According to r2SCAN meta-GGA, YAuIn2 (P4/mmm) has a states at Fermi level with spin-orbit coupling of 0.44 per eV per atom. According to r2SCAN meta-GGA, Mg6TiO8 (Fm-3m) has a shear modulus of 109 GPa, a Young's modulus of 263 GPa, a Poisson ratio of 0.20, a density of 3.57 g/cm³, a hydrostatic bulk modulus of 148 GPa and a universal anisotropy index of 0.20.